DFT results

* Pt5P5HS5Cl2 (Cc), gap: HSE06: Meep, on r2SCAN with the gap of HSE06 mask's difference in best focus between two pitches 6.4 nm, contrast of the mask's dense lines 99.1 %
* Ni2Ga2Si (P-3m1), gap: HSE06: an index that was given by hand (remark: with an index that was given by hand) mask's difference in best focus between two pitches 15.3 nm, thickness for an optical density of 3 at 193 nm 47 nm, contrast of the mask's dense lines 91.7 %, film's refractive index n at 193 nm 0.80, film's extinction coefficient k at 193 nm 2.44